DFT results

chalcopyrite BeGeAs$_2$, (110) facet, As-terminated, with BeGe beneath; r²SCAN; theoretical gap at face: 0.45 eV
antipolar orthorhombic ZrO$_2$, (011) facet, Zr-terminated, with 2 O beneath; r²SCAN; theoretical gap at face: 3.98 eV
orthorhombic Ag$_3$AsS$_4$ in Pmn2$_1$, (110) facet, Ag-terminated, with S beneath; r²SCAN; theoretical gap at face: 0.85 eV
hexagonal GaMnY$_3$S$_7$ in P6$_3$, (10$\bar{1}$0) facet, terminated by a half-occupied layer of Mn, with S beneath; r²SCAN; theoretical gap at face: 1.81 eV